With r2SCAN+SOC, we obtain for Pd2Rh2SbAs (P4mm) (-1% strain applied along the [110] axis) a density of states within about 0.2 eV of the Fermi level of 0.149 states/eV per atom.

With r2SCAN+rVV10, we obtain for the (103) facet of Cd12RhAs23 (P1) (remark: may be polar) a surface energy of 0.65 J/m².